Simulation summary

formula	symmetry	case	method	result
γ-TiAl	P4/mmm	-	PBEsol+DMFT at 600 K with a fixed double counting	magnetic-ion contribution to the states at the poorer edge of the DMFT gap (0 if there is no gap or a wide band sets it) 0.00 %
CrRu4Ga2Al	I4/mmm	double counting: fixed, kelvin: 600	PBEsol+DMFT at 600 K with a fixed double counting	magnetic-ion contribution to the states at the poorer edge of the DMFT gap (0 if there is no gap or a wide band sets it) 0.00 %
MnAlB4	P6/mmm	double counting: fixed, bands: pbesol, kelvin: 600	PBEsol+DMFT at 600 K with a fixed double counting	magnetic-ion contribution to the states at the poorer edge of the DMFT gap (0 if there is no gap or a wide band sets it) 0.00 %; mean persistent Mn moment (DMFT) 2.86 μ_B
Mn3Co8Si5	Pm-3m	j: 0.3, double counting: fixed, bands: pbesol, kelvin: 600	PBEsol+DMFT at 600 K with J = 0.3 eV and a fixed double counting	magnetic-ion contribution to the states at the poorer edge of the DMFT gap (0 if there is no gap or a wide band sets it) 0.00 %